When HfGeSe (P4/nmm, no. 129) is calculated with r2SCAN + spin-orbit coupling (remark: The undoped crystal's own electrons and holes change the coefficient by 10 μV/K or more up to 10²⁰ per cm³ at 300 K, up to 10²¹ at 600 K and up to 10²¹ at 900 K, and the second set's often at heavier doping and lower temperature too. Those values hang on the overlap, and on giving electrons and holes the same relaxation time. r2SCAN can close a real gap. HSE06 gives these bands no gap), the intrinsic a-axis conductivity normalised by the relaxation time τ at room temperature is 110 ×10¹⁸ per Ω m s, the intrinsic a-axis conductivity normalised by the relaxation time τ at 600 K is 180 ×10¹⁸ per Ω m s, the intrinsic a-axis conductivity normalised by the relaxation time τ at 900 K is 240 ×10¹⁸ per Ω m s and the undoped electrical conductivity over relaxation time along the c axis at 900 K is 30 ×10¹⁸ per Ω m s.

When SnPbGe2CSi3 (Pm, no. 6) is calculated with MACE-MPA-0 (machine-learned potential) (remark: doubtful: it relaxed to a cell whose proportions differ from the given one's by over 8%), the B0 is 54 GPa.

We ran r2SCAN on Ti4GeN2S (P-6m2, no. 187) and found that its calculated E_gap is 0.0 eV.

When Mn4HgS4Te (Cm, no. 8) is calculated with r2SCAN, the ΔEf is -0.8 eV atom⁻¹.

When MoTe2 monolayer supported on Sb(01-12) is calculated with r2SCAN+rVV10 with HSE06 band edges (remark: this method failed a lab check: a barrier's change between two contacts, against spectra), the n-type SBH is 0.603 eV and the p-type SBH is 0.773 eV.

We ran r2SCAN on AgAuBi (P4/nmm) and found that its Re(ε) at 633 nm is -18 and its optical dielectric constant (imaginary part, 633 nm) is 14.

We ran HSE06 on AuRhF6 (R-3, no. 148) and found that its max. abs. magnetic moment per Au atom (within atomic spheres) is 0.98 μB, its max. abs. magnetic moment per Rh atom (within atomic spheres) is 0.16 μB and its max. abs. magnetic moment per F atom (within atomic spheres) is 0.13 μB.

We ran r2SCAN+U on PbFe2O4 (Ama2, no. 40) and found that its net magnetic moment μ is 0.0 Bohr magnetons per atom.

When Ca3MgSe4 (P4/mmm, no. 123) is calculated with HSEsol, the calculated E_gap is 2.8 eV.

We ran PBEsol on Fe5Pt4Pd (Pmmm, no. 47) (P = 12 GPa) and found that its net magnetic moment μ is 1.6 Bohr magnetons per atom.

When LaZn3 (Cmcm, no. 63) is calculated with r2SCAN, the shear elastic modulus is 25.2 GPa, the E-modulus is 66.8 GPa, the negative ratio of transverse to axial strain is 0.32, the crystal density is 6.93 g/cm³, the bulk modulus −V(∂P/∂V) is 62.9 GPa and the universal anisotropy factor AU is 0.42.

We ran r2SCAN on Hf6NiSi2 (P-62m) and found that its interband imaginary permittivity ε″ at 0.5 eV is 79, its interband imaginary permittivity ε″ at 0.75 eV is 32, its interband imaginary permittivity ε″ at 1 eV is 24, its interband imaginary permittivity ε″ at 1.25 eV is 23, its interband imaginary permittivity ε″ at 1.5 eV is 24 and its interband imaginary permittivity ε″ at 2 eV is 21.

We ran r2SCAN on KNaTl2I4 (P2/m, no. 10) (+1.5% uniaxial strain parallel to [100]) and found that its lowest optical-branch frequency at the BZ center (negative for an imaginary mode) is 22.18 cm^-1, its average ε∞ is 3.858 and its n∞ (orientational average) is 1.964.

We ran r2SCAN+rVV10 on cristobalite-like GeSe2 (I-42d) and found that its Ge-site Vzz is 1.57 ×10²¹ V/m², its η of the EFG at Ge is 0.00, its magnitude of CQ(Ge) is 7.42 MHz, its highest nuclear quadrupole resonance frequency of germanium is 1.24 MHz, its Se-site Vzz is -41.7 ×10²¹ V/m² and its η of the EFG at Se is 0.47.

We ran PBEsol on Mg2CdZnSe4 (Cm, no. 8) (+1.6% equibiaxial strain in (001), other strain components zero) and found that its lowest optical-branch frequency at the BZ center (negative for an imaginary mode) is 45.30 cm^-1, its average ε∞ is 5.975 and its n∞ (orientational average) is 2.444.

We ran r2SCAN on Y3Pt4Zn2 (C2/m, no. 12) and found that its width of the hyperbolic region is 0.00 eV and its average interband contribution to Im(ε) in the 800–2500 nm range is 34.

When Ti4CN2 (Cmmm) is calculated with r2SCAN, the V/N is 11 Å³ per atom.

When ordered Ta0.5Nb0.5Ge2 (C2/m, no. 12) is calculated with r2SCAN, the Ta-site Vzz is 4.37 ×10²¹ V/m², the η of the EFG at Ta is 0.07, the magnitude of CQ(Ta) is 335 MHz, the highest nuclear quadrupole resonance frequency of tantalum is 71.8 MHz, the Nb-site Vzz is 2.17 ×10²¹ V/m² and the η of the EFG at Nb is 0.06.

When Co2UN2 (C2/c, no. 15) is calculated with r2SCAN (remark: the magnetic order is undecided), the net magnetic moment μ is 0.7 Bohr magnetons per atom.

When HgB4O7 (Cmcm, no. 63) is calculated with PBEsol, the ΔEf is -2.1 eV atom⁻¹.

We ran r2SCAN on Sr2IrZn3 (Fmmm, no. 69) and found that its shortest Ir–Zn bond length is 2.47 Å, its shortest Sr–Ir bond length is 3.21 Å and its shortest Sr–Zn bond length is 3.28 Å.

We ran r2SCAN+rVV10 on Fr3P (P63/mmc, no. 194) and found that its Re(ε) at 633 nm is 6.0 and its optical dielectric constant (imaginary part, 633 nm) is 4.4.

We ran r2SCAN on La6Ir3Sn (P21/m, no. 11) and found that its average Bader charge of La is 1.29 e, its average Bader charge of Ir is -2.01 e and its average Bader charge of Sn is -1.71 e.

When F on O's site in Sn(SeO3)2 (P21/c) (site 4e at 0.28 0.16 0.2) is calculated with HSE06, the E(+/0) - E_VBM is 2.52 eV, the E_CBM - E(+/0) is 2.44 eV, the E(0/−) - E_VBM is 3.74 eV and the E_CBM - E(0/−) is 1.21 eV.